DFT results

Within DFT-PBEsol, orthorhombic TaNbCr2Mo2 (Imm2) is found to have a formation energy per atom of 0.03 eV atom⁻¹.